Simulation summary

Compound, Space group, Method, Result
orthorhombic BaV₂O₆, No. 60, r2SCAN, unit-cell volume 537.1 Å³; number of formula units Z 4; volume per atom 14.92 Å³
tetragonal WAgGa, No. 129, PBEsol, unit-cell volume (Z = 2) 94.79 Å³
hexagonal CsRbLa₂O₄, No. 187, r2SCAN, unit-cell volume (8 atoms) 163.6 Å³
tetragonal Ga₄SiGeSe₂, No. 82, r2SCAN, unit-cell volume 375.1 Å³; number of formula units Z 2
Rb3VF6, C2/m, r²SCAN+U, unit-cell volume 370.4 Å³; number of formula units Z 2
MnPtAl4, I4/mmm, SevenNet-0 (machine-learned potential), unit-cell volume 196.2 Å³; number of atoms in the cell 12; volume per atom 16.35 Å³
monoclinic WMoS₂Te₂, No. 6, LDA, unit-cell volume 260.2 Å³; number of formula units Z 2
hexagonal B₂NAs, No. 187, LDA, unit-cell volume 50.95 Å³; number of atoms in the cell 4
InN, P-6m2, LDA, unit-cell volume 25.42 Å³; number of atoms in the cell 2
orthorhombic AlB₅N₄P₂, No. 38, GFN1-xTB (tight binding), unit-cell volume 281.8 Å³; number of formula units Z 2
orthorhombic BaSBr, No. 71, MS1, unit-cell volume (12 atoms) 436.5 Å³
orthorhombic MgTi₂O₄, No. 74, r²SCAN+U, unit-cell volume (Z = 4) 310.5 Å³
orthorhombic Co₆Cu₂AgAl₆, No. 69, PBEsol, unit-cell volume (60 atoms) 736.1 Å³; volume per atom 12.27 Å³
rhombohedral MgUF₆, No. 148, r²SCAN+rVV10, "unit-cell volume (hexagonal axes, Z = 3) 343.0 Å³; volume per atom 14.29 Å³"
orthorhombic Sc₂InN₃, No. 71, PET-OMAD-S (machine-learned potential), unit-cell volume (Z = 2) 139.4 Å³
monoclinic PtTaSe₄, No. 12, r²SCAN+rVV10, unit-cell volume 274.2 Å³; number of formula units Z 2
tetragonal SrNi₂Si₂, No. 139, r2SCAN, unit-cell volume (10 atoms) 167.2 Å³
tetragonal BaCdTl₃, No. 107, r2SCAN, unit-cell volume (Z = 2) 319.0 Å³; volume per atom 31.90 Å³
rhombohedral InGa₂Al₂N₅, No. 160, MACE-MPA-0+D3(BJ) (machine-learned potential), unit-cell volume (hexagonal axes) 352.4 Å³; number of formula units Z 3
tetragonal HfOS, No. 129, MS0, unit-cell volume (Z = 2) 79.70 Å³; volume per atom 13.28 Å³
CsZn4P3, P4/mmm, PBE, unit-cell volume 176.2 Å³; number of formula units Z 1; volume per atom 22.02 Å³
W6Mn11B5, C2/m, PBE, unit-cell volume 492.4 Å³; number of atoms in the cell 44
tetragonal MnGa₂, No. 123, PBEsol, unit-cell volume (Z = 1) 43.35 Å³
Cs4BeAsP, R3m, PBEsol, unit-cell volume (hexagonal axes) 841.2 Å³; number of atoms in the cell 21
cubic MgCoCr₄O₈, No. 216, r²SCAN+U, unit-cell volume 581.8 Å³; number of formula units Z 4
tetragonal BaSrZr₂O₆, No. 107, r2SCAN, unit-cell volume 291.8 Å³; number of formula units Z 2
orthorhombic Ca₂NpS₄, No. 55, r2SCAN, unit-cell volume (Z = 2) 341.6 Å³
monoclinic Yb₂Si₂O₇, No. 12, r2SCAN, unit-cell volume (Z = 2) 278.3 Å³
orthorhombic HfSe, No. 62, r2SCAN, unit-cell volume (8 atoms) 158.4 Å³
trigonal WMo₂S₅Te, No. 156, rVV10, unit-cell volume (Z = 1) 176.8 Å³
LaOBiS2, P4/nmm, MACE-MPA-0+D3(BJ) (machine-learned potential), unit-cell volume 223.0 Å³; number of formula units Z 2; volume per atom 22.30 Å³
cubic Y₄C₃, No. 220, HSE06, unit-cell volume (28 atoms) 484.7 Å³; volume per atom 17.31 Å³